Calculated properties

karrooite (MgTi$_{2}$O$_{5}$) [Cmcm], Ti-site Nb (NbTi)
functional: r2SCAN with HSE06 band edges
remark: further charges may be stable
donor level (0/+1) above E$_{v}$: 4.04 eV

Ca2 La1 Nb1 O6 [R3], 600 K
functional: DFT-r2SCAN
κ$_{L}$ along a: 2.1 W m-1 K-1
κ$_{L}$,b: 2.1 W m-1 K-1
κ$_{L}$,c: 1.7 W m-1 K-1

(110) Hf1 O1 Ti2 surface [Cmmm], top layer half a plane of O, then Ti
functional: DFT-r2SCAN
workfunction: 3.7 eV

Zr6PtIn2 [P-62m]
functional: DFT-r2SCAN
n(Zr 4d) per atom summed over filled states: 3.0
centre of gravity of the occupied Zr 4d states with respect to the Fermi energy: -1.44 eV
n(Pt 5d) per atom summed over filled states: 8.7
centre of gravity of the occupied Pt 5d states with respect to the Fermi energy: -4.37 eV
n(In 5s) per atom summed over filled states: 1.2
centre of gravity of the occupied In 5s states with respect to the Fermi energy: -5.80 eV

Br5 Ca1 Mn1 Na1 [C2/c]
functional: r2SCAN+U+rVV10
energy above the ground-state hull: 75 meV atom⁻¹
theoretical density: 3.36 g/cm³

(100) Al2 Se4 Te1 surface [I4/m], top layer 2 Se, then Al$_{2}$Te, from the bulk band edges
functional: DFT-HSE06
surface IP: 6.5 eV

C$_{7}$H$_{12}$N$_{6}$ [P$\bar{1}$]
functional: r2SCAN+rVV10
n(C 2p) per atom summed over filled states: 2.7
C 2p-band center vs. VBM (occupied states): -5.79 eV
n(H 1s) per atom summed over filled states: 0.6
H 1s-band center vs. VBM (occupied states): -6.33 eV
n(N 2p) per atom summed over filled states: 3.7
N 2p-band center vs. VBM (occupied states): -4.96 eV

TbSF [P4/nmm]
functional: DFT-r2SCAN
phonon cut-off frequency ν$_{max}$: 430 1/cm
maximum ω$_{LO}$(Γ): 425 1/cm
first moment of the normalized phonon density of states: 220 1/cm
Debye temperature θ$_{D}$ from the average phonon frequency: 422 K
largest frequency gap in the phonon band structure: 12 1/cm
ZPE: 40.9 meV atom⁻¹

double perovskite Ca$_{2}$MgWO$_{6}$, Mg-site Li (LiMg)
functional: r2SCAN with HSE06 band edges
zero-phonon transition energy for electron capture by the q = 0 defect: 3.69 eV
Franck-Condon shift d$_{FC}$ for capture of an electron by a center of charge 0: 1.47 eV
average vibrational quantum for electron capture by a centre of charge 0: 53 meV
Huang–Rhys factor (lower bound) for electron capture in the 0 charge state: 27.9
classical barrier for electron capture by multiphonon emission at a center of charge 0: 0.84 eV
emission peak energy for radiative electron capture in charge state 0: 2.22 eV

Mg3Rh4Sb [R-3m]
functional: DFT-r2SCAN
small-sphere absorption in water over the 400–700 nm range: 19 μm²/μm³
small-sphere absorption in water over the 700–1350 nm range: 5.2 μm²/μm³

Ag1 Cl4 K2 Na1 [Imma]
functional: r2SCAN+rVV10 shifted to the HSE06 gap
absorption threshold for vertical transitions at α = 1 μm⁻¹: 5.54 eV
calculated offset of the absorption onset above the band gap: 0.93 eV
absorption threshold for vertical transitions at α = 10 μm⁻¹: 6.63 eV
optical absorption coefficient for vertical transitions at a wavelength of 589 nm: 0.00 per μm
maximum theoretical PV efficiency for a 0.5-micrometer-thick absorber (direct absorption only): 0.0 %

Mo1 O7 P2 [P2$_{1}$]
functional: r2SCAN+U
T$_{C}$: 14 K
magnetic transition temperature from mean-field theory (MFT): 20 K
Curie–Weiss temperature: 20 K
width of the magnon spectrum: 9.6 meV
magnon stiffness: 21 meV Å²
exchange stiffness parameter: 0.12 pJ/m